hcp zinc by PBEsol → unit cell volume 27.83 Å³, number of atoms in the cell 2
CIN (space group #129) by HSE06+D3 → unit cell volume 178.5 Å³, number of atoms in the cell 6
cubic antiperovskite Ba3SnO by N12 → unit cell volume (5 atoms) 158.4 Å³, volume per atom 31.67 Å³
ordered GaP0.6As0.4 (space group #44) by r²SCAN → unit cell volume (20 atoms) 424.1 Å³
In4Al3Sb7 (space group #160) by PBEsol → unit cell volume (hexagonal axes, Z = 3) 1352 Å³
Sr3Nb2MoO9 (space group #164) by r2SCAN+U → volume of the conventional unit cell (Z = 1) 198.5 Å³
Rb2AlGaS4 (space group C2) by PBEsol → volume of the unit cell 500.6 Å³, number of formula units Z 2
PtAgF6 (space group R-3) by LDA → volume of the conventional unit cell (hexagonal axes) 297.4 Å³, number of atoms in the cell 24, volume per atom 12.39 Å³
Ga3In3P2Sb4 (space group Cm) by PET-OMat-S (machine-learned potential) → volume of the unit cell (24 atoms) 714.0 Å³
MgCd5ZnTe7 (space group R3m) by PBEsol → unit cell volume (hexagonal axes, Z = 3) 1394 Å³
iron(II) sulfide (space group #194) by optPBE-vdW → unit cell volume (Z = 2) 50.23 Å³
ordered Hf0.5Ti0.5O2 (space group #13) by HSEsol → volume of the unit cell 122.2 Å³, number of atoms in the cell 12
Mn2AgAl3 (space group #123) by HSE06 (remark: doubtful) → volume of the unit cell 92.75 Å³, number of formula units Z 1
In3Ga2P3As2 (space group #44) by PBEsol → conventional cell volume 484.5 Å³, number of atoms in the cell 20
NaCaAlH6 (space group #216) by PBEsol → unit cell volume 353.5 Å³, number of atoms in the cell 36
scandium metaphosphate (space group #155) by r²SCAN → volume of the unit cell (hexagonal axes, Z = 3) 703.2 Å³
CaY2Cu (space group P4/mmm) by vdW-DF2 → volume of the unit cell 117.7 Å³, number of atoms in the cell 4, volume per atom 29.44 Å³
Na2PdC4 (space group #12) by HSE06 → unit cell volume 218.7 Å³, number of atoms in the cell 14, volume per atom 15.62 Å³
Pb2SnS3 (space group #59) by LDA → cell volume (Z = 2) 287.3 Å³
ordered Sr0.5Ca0.5O (space group #123) by MACE-MPA-0 (machine-learned potential) → unit cell volume (4 atoms) 63.73 Å³
FePtNi6 (space group #63) by EAM (force field) → conventional cell volume (Z = 4) 356.0 Å³
C18H18N4O4 (space group #2) by r2SCAN+rVV10 → unit-cell volume 394.7 Å³, number of atoms in the cell 44
Ru2Co (space group #189) by PBEsol → volume of the unit cell (Z = 2) 73.78 Å³
CuTe (space group Fm-3m) by PBEsol → unit cell volume (Z = 4) 157.1 Å³
BiNb2S4 (space group #164) by r2SCAN+rVV10 → cell volume V 139.0 Å³, number of formula units Z 1
B27 titanium monosilicide by MACE-MPA-0 (machine-learned potential) → unit cell volume 117.8 Å³, number of atoms in the cell 8
BaAu2Sn2 (space group #11) by r²SCAN → unit cell volume 263.2 Å³, number of formula units Z 2, volume per atom 26.32 Å³
Zn2GaNO2 (space group #36) by vdW-DF-cx → unit cell volume 286.3 Å³, number of atoms in the cell 24
BeCN2 (space group I-42d) by PBEsol → unit cell volume 299.1 Å³, number of formula units Z 8, volume per atom 9.346 Å³
indium suboxide (space group #224) by PBEsol → unit-cell volume 125.9 Å³, number of atoms in the cell 6
SrLaRh (space group #63) by r2SCAN+rVV10 → unit-cell volume (12 atoms) 388.4 Å³
Bi3AlO6 (space group #44) by PBEsol → unit cell volume 286.1 Å³, number of atoms in the cell 20